With HSE06, we obtain for MgSnF4 (C2) a theoretical band gap of 4.5 eV.